How well do first-principles methods describe LuVO3 (Pnma)?

Curie-Weiss temperature. Calculations give 133 K with r2SCAN fit to orders and 71 K with r2SCAN+U. In the lab it is -250 K and -220 K (distorted perovskite, annealed sample, magnetic susceptibility).

Heat capacity at 300 K. Calculations give 97 J/(K mol LuVO3) with r2SCAN+U. In the lab it is 99.6 J/(mol K) (heat capacity, 298 K).